DFT results

At the r2SCAN+U level, CoMnCrO4 in Imma shows a volume of the unit cell of 288.7 Å³, a number of atoms in the cell of 28 and a volume per atom of 10.31 Å³. At the WC level, Sc$_2$TeS in P6$_3$/mmc, no. 194 shows a volume of the unit cell of 161.9 Å³, a number of formula units Z of 2 and a volume per atom of 20.24 Å³. According to OFR2, Mn$_3$Co$_2$ in R-3m, no. 166 has a volume of the unit cell (hexagonal axes) of 160.7 Å³ and a number of formula units Z of 3. According to rev-vdW-DF2, A15 W$_3$Si in Pm-3n, no. 223 has a volume of the unit cell (8 atoms) of 119.4 Å³.